InBiO₂ (space group P6₃/mmc) by SevenNet-0 (machine-learned potential) => cell volume V 139.7 Å³, number of atoms in the cell 8
Tl₂InScF₆ (space group Fm-3m) by DFT (PBEsol) => cell volume V 741.2 Å³, number of atoms in the cell 40